Calculations on Ti7WN8 in Fm-3m with r²SCAN (remark: has imaginary modes) yield a phonon ω_min (imaginary modes negative) of -169 cm-1 and a maximum phonon wavenumber of 619 cm-1.
Calculations on Sr2BiTaO6 in C2/m with r²SCAN (remark: has imaginary modes) yield a phonon ω_min (imaginary modes negative) of -82 cm-1 and a maximum phonon wavenumber of 784 cm-1.
With r²SCAN, we obtain for SnSb3(PO4)4 in Pm (remark: has imaginary modes) a phonon ω_min (imaginary modes negative) of -37 cm-1.